orthorhombic perovskite FeSmO3 by r2SCAN+U → electron mass (along a) 2.3 m_e, electron mass (along c) 6.5 m_e, electron mass (along b) 7.0 m_e
CHN5O2 (P21) by r2SCAN+rVV10 → electron mass (along b) 3.5 m_e, electron mass (along a) 4.0 m_e
Zn2Cd2NaAs3 (R-3m) by r2SCAN meta-GGA → electron mass (in the ab plane) 0.036 m_e, electron mass (along c) 0.12 m_e
Rh2Ga4In12O15 (Pmn21) by r2SCAN meta-GGA → electron mass (along a) 0.42 m_e, electron mass (along b) 0.59 m_e, electron mass (along c) 6.5 m_e
DyCa3Sb3 (Cc) by r2SCAN+rVV10 → electron mass (at 17° from the normal to the bc plane) 1.1 m_e, electron mass (along b) 1.1 m_e, electron mass (at 17° from c) 1.9 m_e
Bi5AuBa8 (I-4) by r2SCAN+rVV10 → electron mass (in the ab plane) 13 m_e, electron mass (along c) 0.49 m_e
C12H21NO (P-1) by r2SCAN+rVV10 → electron mass (at 2° from [1−10]) 2.0 m_e, electron mass (at 11° from [110]) 3.1 m_e
C12H19N5O2 (P-1) by r2SCAN+rVV10 → electron mass (at 7° from [10−1]) 3.4 m_e, electron mass (at 6° from [101]) 4.9 m_e
Mn2SrO4 (Pbcm) by r2SCAN+U → electron mass (along c) 2.0 m_e, electron mass (along a) 3.7 m_e, electron mass (along b) 3.8 m_e
Cs4Rb2ZnCoO5 (Cm) by r2SCAN+U → electron mass (along b) 0.41 m_e, electron mass (along [101]) 0.44 m_e, electron mass (along [10−1]) 0.52 m_e
Ag2S (Cmcm) by r2SCAN meta-GGA → electron mass (along a) 0.18 m_e, electron mass (along c) 0.50 m_e, electron mass (along b) 0.52 m_e; vs measured: Ag2S (P21/c): electron mass = 0.2 m_e (300 K); Ag2S (β): electron mass = 0.23 m_e
VCoTlCl6 (C2) by r2SCAN+U+rVV10 → electron mass (at 13° from the normal to the bc plane) 6.8 m_e, electron mass (at 13° from c) 25 m_e, electron mass (along b) 33 m_e
Mo3Ga2O12 (Pbcn) by r2SCAN meta-GGA → electron mass (along b) 6.6 m_e, electron mass (along c) 7.4 m_e, electron mass (along a) 22 m_e
C10H16CdN6NiO2 (C2/c) by r2SCAN+rVV10 → electron mass (at 3° from [101]) 5.3 m_e, electron mass (at 12° from [10−1]) 29 m_e
Na2NiS2 (Cmc21) by r2SCAN meta-GGA → electron mass (along a) 0.36 m_e, electron mass (along c) 2.1 m_e, electron mass (along b) 7.9 m_e
LiAgPuO4 (Imma) by r2SCAN meta-GGA → electron mass (along b) 3.1 m_e
Zn2MnF6 (R3) by r2SCAN+U → electron mass (in the ab plane) 0.49 m_e, electron mass (along c) 0.51 m_e
RbK2In3F12 (R-3m) by r2SCAN meta-GGA → electron mass (in the ab plane) 0.61 m_e, electron mass (along c) 0.74 m_e
WHfMgO6 (P42nm) by r2SCAN meta-GGA → electron mass (in the ab plane) 3.8 m_e, electron mass (along c) 1.2 m_e
La4As2O4S5 (P1) by r2SCAN meta-GGA → electron mass (at 2° from a) 0.91 m_e, electron mass (at 7° from the normal to the ab plane) 12 m_e, electron mass (at 8° from b) 19 m_e
Li4CePu3S8 (R-3m) by r2SCAN meta-GGA → electron mass (in the ab plane) 9.1 m_e
SnIn3Na3O8 (R-3m) by r2SCAN meta-GGA → electron mass (in the ab plane) 0.30 m_e, electron mass (along c) 0.42 m_e
AlAg5F8 (I-4) by r2SCAN meta-GGA → electron mass (in the ab plane) 0.51 m_e, electron mass (along c) 0.64 m_e
AlSbO4 (Pnc2) by r2SCAN meta-GGA → electron mass (along a) 0.32 m_e, electron mass (along c) 0.35 m_e, electron mass (along b) 0.36 m_e
Gd2SiAt2 (P-3m1) by r2SCAN+rVV10 → electron mass (in the ab plane) 0.28 m_e, electron mass (along c) 1.8 m_e
SrB2H6 (R3m) by r2SCAN+rVV10 → electron mass (in the ab plane) 1.4 m_e, electron mass (along c) 3.6 m_e
CuCsPS3 (P21/c) by r2SCAN+rVV10 → electron mass (at 15° from [101]) 0.69 m_e, electron mass (along b) 1.8 m_e, electron mass (at 10° from [10−1]) 2.7 m_e